Simulation summary

r²SCAN+rVV10 run on lead titanium oxide (Pb₂TiO₅) in Pc, monoclinic finished: formation energy = -1.97 eV per atom
PBEsol run on KRbTl2O2 in Cm, -1.6% biaxial strain in the (010) plane finished: lowest optical phonon at the zone centre (negative if imaginary) = 51.21 cm⁻¹, mean electronic relative permittivity = 5.184, long-wavelength refractive index (mean over directions) = 2.277
r2SCAN run on lead zirconium titanium oxide (Pb₃Zr₂TiO₉) in P3m1, trigonal finished: powder d = 6.84 pm/V, largest d with pump and harmonic polarised alike = 11.5 pm/V, Miller ratio = 0.059 pm/V
r²SCAN+D3(BJ)-ATM run on intermetallic Sc₂PdAg in Immm, orthorhombic finished: volume = 18.6 Å³ per atom
r²SCAN+U run on YbCu3Fe4O12 in Im-3 finished: magnetic moment = 0.00 μB per atom
PET-OMat-S+D3(BJ) (machine-learned potential) run on magnesium copper aluminum telluride (MgCuAlTe₃) in Cm, monoclinic finished: volume = 28.8 Å³ per atom
r²SCAN+rVV10, against HSE06's band edges run on barium magnesium hydride (Ba₂MgH₆) in Fm-3m, cubic, point defect Cs_{Ba} finished: defect's donor level, below the conduction-band bottom = 2.06 eV, defect's acceptor level, above the valence-band top = 1.32 eV, defect's deepest level, from the nearer band edge = 1.32 eV
evGW0 run on indium aluminum selenide (InAlSe₃) in R3m, rhombohedral finished: computed band gap = 2.31 eV
WC run on ordered KMg₀.₅Cd₀.₅Sb in P-4m2, tetragonal finished: computed band gap = 0.47 eV
r²SCAN+rVV10 run on Sn₃SbTe₄ in I4/mmm, tetragonal finished: permittivity at 633 nm (ε1) = -29, permittivity at 633 nm (ε2) = 34
r2SCAN run on intermetallic Ni₂AgAl₃ in P4/mmm, tetragonal finished: shear modulus = 60.6 GPa, Young's modulus = 159 GPa, Poisson ratio = 0.31, density = 6.42 g/cm³, hydrostatic bulk modulus = 142 GPa, universal anisotropy index = 2.0
r²SCAN with HSE06 band edges run on ordered Mg₀.₇₅Zn₀.₂₅O in Pmmm, orthorhombic, point defect Cl_{O}, site 2s at 0.5 0 0.24, in the growth that favours it most finished: formation energy with Fermi level at valence band top (charge +1) = 0.12 eV, formation energy with Fermi level at valence band top (charge 0) = 4.97 eV